First-principles data

* BaCaMg4Bi4 (P2/m): r2SCAN+rVV10 volume 32 Å³ per atom
* Nb4Sn2CH (P-3m1): DFT-r2SCAN volume 16 Å³ per atom
* La2Ni3PdZn3Ge3 (P3m1): DFT-PBEsol calculated E_gap 0.0 eV
* lead metagermanate (PbGeO3) (R-3): vdW-DF3-opt2 density 7.07 g cm⁻³, E_compound − E_competing phases -7 meV/atom; vs experiment: PbGeO3 (phase not stated): density = 6.54 g/cm³ (single crystal)
* LaMg2Pd (Cmcm): r2SCAN+rVV10 magnetic moment 0.0 Bohr magnetons per atom
* aluminium antimonide (AlSb), +2.25% [111] uniaxial strain: DFT (LDA) harmonic average of the effective mass of holes over crystal directions 0.161 m_0; vs experiment: unstrained AlSb (F-43m): hole mass = 0.4 m_e (mean value)
* magnesium wolframate (MgWO4) (F-43m): DFT-HSE06 calculated minimum direct energy gap 6.64 eV; vs experiment: MgWO4 (wolframite, P2/c): band gap = 4.06 eV (direct, optical absorption)
* SrHgF4 (I4/mcm): DFT-PBEsol magnetic moment 0.0 Bohr magnetons per atom